Simulation summary

Within r²SCAN, V3Mn6AlGa2 [Immm] (remark: doubtful; another spin order may be lower) is found to have a net magnetic moment of 13.13 μB per formula unit. Within HSE06, O8Ti3V [No. 8] (remark: another spin order may be lower) is found to have a net magnetic moment of 1.00 μB per formula unit. F6K2MgPd [No. 123] was studied in r²SCAN, where its net magnetic moment equals 0.00 μB per formula unit. Fe8MnTa3 [No. 156] was studied in r²SCAN, where its net magnetic moment equals 19.87 μB per formula unit. Within vdW-DF-cx, cubic Co3O4 (remark: not the ground state) is found to have a net magnetic moment of 2.92 μB per formula unit. Within r²SCAN, Fe2O7P2 [No. 14] (remark: other calculations of this phase find no net moment) is found to have a net magnetic moment of 8.00 μB per formula unit. Within r²SCAN, Fe2Pd3Si [No. 123] is found to have a net magnetic moment of 6.73 μB per formula unit. Ca2O8Si3 [No. 2] was studied in HSE06, where its net magnetic moment equals 0.00 μB per formula unit. Within r²SCAN, CuPd2Pt [No. 129] (remark: the magnetic order is undecided) is found to have a net magnetic moment of 0.53 μB per formula unit. Within r²SCAN, Au3CrPt4 [No. 139] (remark: another spin order may be lower) is found to have a net magnetic moment of 3.58 μB per formula unit. Mn3VS4 [Pm-3m] was studied in r2SCAN+rVV10, where its net magnetic moment equals 0.00 μB per formula unit. Ba9Ni4Sn5O27 [Cm] was studied in r²SCAN, where its net magnetic moment equals 0.00 μB per formula unit. Hf6IrCo [I4/mmm] was studied in GGA-PBEsol (remark: another spin order may be lower), where its net magnetic moment equals 0.83 μB per formula unit. Within r²SCAN, La8Cr3TiRu4O24 [P-1] is found to have a net magnetic moment of 6.0 μB per formula unit. L12 MnZn3 [Pm-3m] was studied in r²SCAN (remark: not the ground state), where its net magnetic moment equals 3.26 μB per formula unit. Within r²SCAN, Ca4Fe9O17 [No. 5] is found to have a net magnetic moment of 14.00 μB per formula unit. Within r²SCAN, O12Pb4PtTi3 [No. 107] is found to have a net magnetic moment of 0.00 μB per formula unit. Within r²SCAN, CrNb3Ru2 [No. 123] is found to have a net magnetic moment of 0.00 μB per formula unit. ThOF2 [Pnma] was studied in r²SCAN, where its net magnetic moment equals 0.00 μB per formula unit. Ir16O48Sr7Zn [No. 157] was studied in r²SCAN (remark: the magnetic order is undecided), where its net magnetic moment equals 1.96 μB per formula unit. Within r²SCAN, Ba8Bi15O48V [No. 149] is found to have a net magnetic moment of 0.00 μB per formula unit. BaFeO3 [No. 164] was studied in r2SCAN+U, where its net magnetic moment equals 0.00 μB per formula unit. FFe5O7 [No. 8] was studied in r2SCAN+U, where its net magnetic moment equals 5.00 μB per formula unit. Within WC, BiO3V [No. 161] is found to have a net magnetic moment of 2.0 μB per formula unit.